Computed values

* Cr (Im-3m): RPBE cell volume V (2 atoms) 23.48 Å³, volume per atom 11.74 Å³